When orthorhombic Bi₆Cu₃S₁₀I in Pnma, No. 62 is calculated with rVV10, the cell volume V is 1988 Å³ and the number of formula units Z is 4.

We ran PET-OMat-S (machine-learned potential) on MoWCu2Rh2 in Imm2 and found that its cell volume V is 167.1 Å³ and its number of formula units Z is 2.

We ran DFT-PBEsol on tetragonal TiWO₅ in I4mm, No. 107 and found that its cell volume V is 243.9 Å³ and its number of formula units Z is 2.

When trigonal Li₅BaYCdBiSb₃ in P3m1, No. 156 is calculated with DFT-r2SCAN, the cell volume V is 298.2 Å³ and the number of formula units Z is 1.

When bromargyrite (silver monobromide) is calculated with r²SCAN+rVV10, the cell volume V is 188.6 Å³ and the number of atoms in the cell is 8.

When cubic ScCu₄Al in F4̄3m, No. 216 is calculated with HSE12s, the cell volume V is 339.9 Å³ and the number of atoms in the cell is 24.

We ran PW91 on tetragonal ZrLi in P4/nmm, No. 129 and found that its cell volume V is 86.28 Å³ and its number of formula units Z is 2.

We ran r²SCAN+D3(BJ)-ATM+SOC on monoclinic RbCdIrBr₄Cl₂ in C2, No. 5 and found that its cell volume V is 578.9 Å³, its number of atoms in the cell is 18 and its volume per atom is 32.16 Å³.

When monoclinic TaSbO₄ in P2₁/c, No. 14 is calculated with DFT-HSE06, the cell volume V (24 atoms) is 347.0 Å³ and the volume per atom is 14.46 Å³.

When tetragonal HfTa₃C₄ in P4/mmm, No. 123 is calculated with PET-MAD-S 1.6 (machine-learned potential), the cell volume V (8 atoms) is 91.19 Å³.

When W2NbS5Te in P3m1 is calculated with optB88-vdW, the cell volume V is 180.8 Å³ and the number of atoms in the cell is 9.

We ran r²SCAN+rVV10 on orthorhombic Tl₃OI in Pnma, No. 62 and found that its cell volume V is 570.6 Å³, its number of formula units Z is 4 and its volume per atom is 28.53 Å³.